Calculated properties

Task: estimate the PET-OMAD-S (machine-learned potential) result for YScIn2N4 [P4/mmm] (+1.2% biaxial strain in the (001) plane).
Answer: wavenumber of the lowest-lying optical phonon at the Brillouin zone centre (negative if imaginary) -130.1 1/cm

Task: estimate the r²SCAN result for SrZrSiO5 [C2/c].
Answer: hydrostatic pressure coefficient of the energy gap 19.2 meV/GPa, theoretical bandgap volume deformation potential α_V -2.18 eV, theoretical derivative of the smallest direct gap with respect to ln V -1.66 eV and B 113 GPa

Task: estimate the r2SCAN+rVV10 result for Tl2OsBr2Cl4 [C2/m].
Answer: zz component of the Tl electric-field-gradient tensor in its principal axis system 3.88 ×10²¹ V/m², η of the EFG at Tl 0.69, zz component of the Br electric-field-gradient tensor in its principal axis system 32.7 ×10²¹ V/m², η of the EFG at Br 0.23, absolute value of the nuclear quadrupole coupling constant of bromine 244 MHz and highest ν_NQR(Br) 123 MHz

Q: What does GGA-PBEsol give for Pt substituting for Ag in Rb2AgBr3 [Pnma] (1 in 8)?
A: The energy of substitution is 2.5 eV.

Task: estimate the r2SCAN+rVV10 shifted to the HSE06 gap result for Cs2PaBr5Cl [I4mm].
Answer: photon energy hν at the 1 per micron onset of direct absorption 4.44 eV, theoretical E_onset − E_g 1.13 eV, photon energy hν at the 10 per micron onset of direct absorption 6.22 eV, coefficient of direct absorption for 589 nm light 0.00 per μm and maximum theoretical PV efficiency for a 0.5-micrometer-thick absorber (direct absorption only) 0.0 %

Task: estimate the HSE result for C on O's site in Gd2S3-type Y2O3 [Pnma] (site 4c at 0.13 0.25 0.78) (remark: further charges may be stable).
Answer: (+4/+1) defect level above the top of the valence band 2.35 eV, (+4/+1) defect level below the bottom of the conduction band 1.92 eV, (+1/0) defect level above the top of the valence band 2.79 eV, (+1/0) defect level below the bottom of the conduction band 1.49 eV, (0/-1) defect level above the top of the valence band 3.33 eV and (0/-1) defect level below the bottom of the conduction band 0.95 eV

Q: What does r²SCAN give for Ca3MgPd4 [P4/mmm]?
A: The bulk modulus B is 67 GPa.

Q: What does r²SCAN give for Pb4Sn3S6Se [Cm]?
A: The m_h* (harmonic average over directions) is 0.175 m0.

Q: What does SevenNet-0 (machine-learned potential) give for rocksalt TiN [Fm-3m] (remark: without LO-TO splitting)?
A: The top zone-centre optical mode is 491 1/cm.

Q: What does r2SCAN+U give for LuPu2O6 [Immm]?
A: The CIELAB lightness is 52, the color coordinate a* is -1, the CIELAB yellow-blue coordinate b* is -1 and the C*_ab is 1.

Q: What does r2SCAN+rVV10 give for C10H12O3 [P2_1]?
A: The E above hull is 178 meV/atom, the cohesive energy is 4.83 eV atom⁻¹ and the density ρ is 1.43 g/cc.

Task: estimate the r²SCAN result for TiAg3 [P4/nmm].
Answer: electronic DOS at the Fermi energy 0.32 per eV per atom